First-principles data

crystal & symmetry & system & theory & result \\
\hline
Tl3NbO4 & No. 147 & - & r²SCAN+rVV10 & dn_avg/dP 157.81 10⁻³ per GPa; highest photoelastic stress coefficient 34.8 per TPa; largest longitudinal-mode acousto-optic figure of merit 407.89 10⁻¹⁵ s³/kg; maximum Brillouin figure of merit n⁷p²/(ρv) 1616.6 10⁻⁹ m² s/kg \\
Bi2SSe2 & - & nanosheet, two monolayers in the same orientation, selenium above bismuth & HSE06+D3(BJ) & computed smallest direct gap 1.107 eV \\